[r2SCAN+rVV10] cubic BaZrO3 [Pm-3m]: elastic modulus C33 = 330 GPa, elastic modulus C44 = 91.9 GPa, elastic modulus C66 = 91.9 GPa
[r2SCAN+rVV10 shifted to the HSE06 gap] RbLuZnS3 (rubidium lutetium zinc sulfide) [Cmcm]: long-wavelength limit of the optical refractive index n_∞ = 2.17, ion-clamped dielectric constant = 4.72, index of refraction n for 589 nm light = 2.25, birefringence Δn at long wavelengths = 0.106, 589 nm birefringence = 0.125, V_d = 20
[r2SCAN] LiSrCuO2 (lithium strontium copper oxide) [P2/c]: heat of formation = -1.89 eV/atom
[r2SCAN with HSE06 band edges] MgZn2Se3 (magnesium zinc selenide) [Cc], Li incorporated on the Mg sublattice, defect formation energy minimized over growth conditions (remark: further charges may be stable): E_form (E_F at midgap) = 0.04 eV
[r2SCAN] Ni2Zn3Si (nickel zinc silicide) [Fd-3m]: intrinsic resistivity at 300 K = 14.0 μΩ-cm
[r2SCAN] Mg-Mn-Zn compound MgMnZn4 [F-43m]: C11 = 155 GPa, C12 = 49.3 GPa, C44 = 73.4 GPa
[r2SCAN with HSE06 band edges] Si(110) contacted by NiSi, with segregated Be (remark: this method failed its lab check): electron Schottky barrier = 0.51 eV, hole Schottky barrier = 0.61 eV
[r2SCAN+rVV10] 2H-NbSe2 [P63/mmc]: per-axis rms displacement of Nb atoms from equilibrium at 298 K = 0.082 angstrom, per-axis rms displacement of Se atoms from equilibrium at 298 K = 0.089 angstrom
[r2SCAN] SrPd2As2 (strontium palladium arsenide) [I4/mmm]: avg. Bader vol. (Sr) = 18.2 Å3, avg. Bader vol. (Pd) = 19.5 Å3, avg. Bader vol. (As) = 21.1 Å3
[optB86b-vdW] Ag2Bi4O6(CO3) [Fmm2]: net magnetization = 0.00 μB per atom
[r2SCAN] substitutional P on the Si site at the TiSi(001)/Si(111) interface, 1.95×10¹⁴ atoms/cm² (remark: the contact is strongly strained; an idealized interface; this method failed its lab check): energy on the Si site in the third TiSi atomic layer relative to the main interface site = 0.58 eV, site energy when replacing silicon in the interior of TiSi, with the main interface site taken as zero = 0.61 eV
[r2SCAN] Os4ZnAl6Si (osmium zinc aluminum silicide) [P2]: heat of formation = -0.51 eV/atom
[r2SCAN+U] CaLaCoO4 (calcium lanthanum cobalt oxide) [I4mm]: effective mass of electrons = 0.60 m_0
[r2SCAN] Co-Pd compound CoPd3 [Cmmm]: mean atomic volume = 14.2 Å³/atom
[r2SCAN] ThAu2Al2 [P4/nmm]: temperature coefficient of resistivity at 300 K = 0.35 % per K, ρ(77 K) = 3.7 μΩ-cm, lowest 8 nm nanowire resistivity among the three axes at 300 K = 32 μΩ-cm, current-weighted average electron MFP ⟨ℓ⟩ at 300 K = 8.8 nm, Drude momentum relaxation time at 300 K = 12 fs, electronic part of the thermal conductivity at 300 K derived from the electrical resistivity via the W–F law = 38 W/m·K
[r2SCAN] Nd5Fe2B6 (neodymium iron boride) [R-3m]: DOS at E_F = 0.41 per eV per atom
[r2SCAN] K2Cu2GeS4 [P2/c]: high-frequency edge of the phonon DOS = 397 1/cm, highest long-wavelength LO phonon frequency ω_LO = 397 1/cm, phonon band center = 170 1/cm, Debye temp. (from avg. phonon frequency) = 326 K, largest phonon band gap = 53 1/cm, zero-point vibrational energy = 31.6 meV atom⁻¹
[r2SCAN+SOC] Cs3ZnH5 (cesium zinc hydride) [I4/mcm], conduction electrons: Seebeck coefficient (1e+18 cm⁻³ doping, 900 K) = -709 uV/K, Seebeck coefficient (1e+19 cm⁻³ doping, 900 K) = -511 uV/K, Seebeck coefficient (1e+20 cm⁻³ doping, 900 K) = -315 uV/K, Seebeck coefficient (1e+21 cm⁻³ doping, 900 K) = -134 uV/K
[r2SCAN+DMFT at 600 K with a fixed double counting] FeB3 (iron boride) [P21/m], double counting: fixed, bands: r2scan, kelvin: 600: magnetic-ion PDOS normalized to the total DOS at the poorer DMFT gap edge (0 when the gap is absent or determined by a wide band) = 0.00 %
[r2SCAN] Sr-Ca-Mg compound Sr4Ca3Mg [P4/mmm], (101) surface plane, outermost layer a half layer of Mg, subsurface Sr: outward shift δz of outer Mg atoms with respect to mid-slab = -0.16 angstrom
[r2SCAN+D3(BJ)] Ga7AlS8 [P3m1], +1% biaxial strain in the (0001) plane: hole eff. mass (directional harmonic avg.) = 0.605 m_0, energy relative to the unstrained structure = 1.985 meV atom⁻¹, average in-plane normal stress (+ tensile, − compressive) = 1.452 GPa
[r2SCAN+rVV10] ScAl3(100) on tetragonal BaTiO3(100) (remark: this method failed a lab check: work of separation): work of separation = 2.37 J m⁻²
[LDA] TiRuAs (titanium ruthenium arsenide) [P-62m] (remark: doubtful: it includes the strain energy of another functional's geometry): heat of formation = -0.74 eV/atom
[r2SCAN with HSE06 band edges] Y4N2S3 [Pnnm], interstitial Y, in the growth that favours it most (remark: further charges may be stable): defect formation energy at the valence band maximum (q = +3) = -1.32 eV
[r2SCAN] Sc-Zr compound Sc2Zr [R32]: reflectance (λ = 450 nm) = 59 %, reflectance (λ = 550 nm) = 55 %, reflectance (λ = 633 nm) = 57 %, reflectance (λ = 650 nm) = 56 %
[r2SCAN] NaMg2(SeO3)2(OH) [Pnma]: hole eff. mass (a direction) = 5.3 m_0, effective hole mass along the crystallographic c axis = 13 m_0, hole effective mass along [010] = 20 m_0
[r2SCAN] delafossite PdCoO2 [R-3m], shear strain of +2.4% between the [11-20] and [1-100] directions: average nearest-neighbour interatomic distance = 1.914 angstrom, shortest O nearest-neighbour distance = 1.886 angstrom, longest center-to-vertex distance in the O coordination polyhedron = 1.999 angstrom
[PET-OMAD-S+D3(BJ) (machine-learned potential)] Ga3TeSeS [Cm]: arithmetic mean of the Voigt and Reuss shear moduli = 21.39 GPa, Young's modulus (Voigt–Reuss–Hill average) = 53.72 GPa, Voigt-Reuss-Hill Poisson ratio ν_VRH = 0.256
[r2SCAN] V-Mo-Al compound VMo5Al2 [P-4m2]: vanadium 3d occupation number per atom = 3.9, DOS-weighted average of E − E_F over occupied V 3d states = -1.69 eV, molybdenum 4d occupation number per atom = 5.3, DOS-weighted average of E − E_F over occupied Mo 4d states = -2.48 eV, aluminum 3p occupation number per atom = 2.2, DOS-weighted average of E − E_F over occupied Al 3p states = -3.02 eV
[HSE06+BSE] CsHBr2 [I4/mcm], shear strain of +1.5% between the [110] and [001] directions: binding energy E_bind of the lowest momentum-direct exciton = 0.842 eV, n_BSE(589 nm) = 1.853
[r2SCAN] GaZr2(PO4)3 [R-3c], (01-12) surface, ending in half a plane of GaO2 over PO2: E_SS − E_V (filled surface states) = 0.78 eV, direction-averaged surface stress (tensile positive) = 1.1 N/m
[r2SCAN] AlGaN2 (aluminum gallium nitride) [R3m], +1.6% (0001) biaxial strain, out-of-plane dimension fixed: energy relative to the unstrained structure = 8.827 meV atom⁻¹, average in-plane normal stress (+ tensile, − compressive) = 7.833 GPa